First-principles data

When Li2CeBr6 in P-31c is calculated with r2SCAN+rVV10 shifted to the HSE06 gap, the calculated offset of the absorption onset above the band gap is 0.19 eV, the direct absorption onset at α = 10 μm⁻¹ is 2.91 eV, the optical absorption coefficient for vertical transitions at a wavelength of 589 nm is 0.00 per μm and the ideal PCE at 0.5 μm absorber thickness (direct transitions only) is 6.9 %.
When VFeRuIr in Pmmm is calculated with r2SCAN, the V-3d N(E_F) per eV per V atom is 0.80, the Fe-3d N(E_F) per eV per Fe atom is 0.64, the Ru-4d N(E_F) per eV per Ru atom is 0.58 and the Ir-5d N(E_F) per eV per Ir atom is 0.36.